[BLYP] LaPbSbO6 [P312], at 15 GPa: lowest optical phonon at the zone centre (negative if imaginary) = 42.51 cm⁻¹, mean electronic relative permittivity = 4.486, long-wavelength refractive index (mean over directions) = 2.118, birefringence (extraordinary less ordinary index) = -0.178
[vdW-DF-cx] Cu₂NiZrO₄ [P2/m, monoclinic] (remark: doubtful): electron effective mass = 1.56 electron masses
[r2SCAN+rVV10 with HSE06 band edges] ordered Hg₀.₂₅Cd₀.₇₅Se [P-43m, cubic], Hg vacancy defect, in the growth limit that most favours this defect: formation energy with Fermi level at valence band top (charge +4) = 2.12 eV, formation energy with Fermi level at valence band top (charge +3) = 1.83 eV, formation energy with Fermi level at valence band top (charge +2) = 1.63 eV, formation energy with Fermi level at valence band top (charge 0) = 2.25 eV, formation energy with Fermi level at valence band top (charge -1) = 2.38 eV, formation energy with Fermi level at valence band top (charge -2) = 2.95 eV
[DFT-r2SCAN] CaAuAl [Pnma], (001) surface, ending in Ca over Au: surface energy = 1.1 J/m²
[RPBE against the same mixture relaxed again] CaC₂ [I4/mmm, tetragonal], compare: mixture: energy in RPBE above the mixture of its competing phases = 82 meV per atom
[r2SCAN+rVV10] SrCaSn2Te4 [P2/m], at 300 K: frequency below which heat is carried (50%) = 34 cm-1, frequency below which heat is carried (90%) = 88 cm-1
[MACE-MPA-0 (machine-learned potential)] B7N5P2 [I-4m2] (remark: doubtful: it relaxed to a cell whose proportions differ from the given one's by over 8%): lowest optical phonon at the zone centre (negative if imaginary) = 165.2 cm⁻¹
[DFT-r2SCAN] ScTi₃Cu₂ [P4mm, tetragonal]: plasma frequency = 3.20 eV, rms Fermi velocity = 2.98 ×10⁵ m/s, resistivity times mean free path = 15.5 ×10⁻¹⁶ Ω m², lowest plasma frequency = 1.57 eV, highest plasma frequency = 3.76 eV, resistivity times mean free path along best axis = 11.1 ×10⁻¹⁶ Ω m²
[DFT-r2SCAN] CaIr₂Zn₉ [I4₁/amd, tetragonal]: interband ε2 (0.5 eV) = 107, interband ε2 (0.75 eV) = 69, interband ε2 (1 eV) = 49, interband ε2 (1.25 eV) = 30, interband ε2 (1.5 eV) = 24, interband ε2 (2 eV) = 17
[DFT-PBEsol] CsKTe [F-43m]: volume = 51 Å³ per atom
[SevenNet-0+D3(BJ) (machine-learned potential)] LiHg2TlS4 [I-42m]: shear modulus (Hill average) = 6.56 GPa, Young's modulus (Hill average) = 18.80 GPa, elastic constant C11 = 49.16 GPa, elastic constant C12 = 46.05 GPa, elastic constant C13 = 44.15 GPa, elastic constant C33 = 53.56 GPa
[AM05] HfMoGaC [P-3m1]: volume = 14 Å³ per atom
[DFT-HSE06] Bi₂Si₃O₉ [P6₃/m, hexagonal], H interstitial: transition level above valence band (+1/-1) = 3.66 eV, transition level below conduction band (+1/-1) = 1.43 eV
[DFT-r2SCAN] Na₂LiRhO₄ [P2/m, monoclinic]: nearest neighbours (Rh–O) = 1.89 Å, nearest neighbours (Li–O) = 2.07 Å, nearest neighbours (Na–O) = 2.26 Å
[DFT-r2SCAN] MgCrN₂ [P6₃/mmc, hexagonal]: quadrupole coupling size (Cr) = 16.1 MHz, highest NQR line (Cr) = 8.77 MHz, field gradient Vzz (N) = -1.97 ×10²¹ V/m², field gradient's asymmetry (N) = 0.07, quadrupole coupling size (N) = 0.973 MHz, highest NQR line (N) = 0.746 MHz
[DFT-PBEsol] CeGa [Cmcm, orthorhombic]: volume = 24 Å³ per atom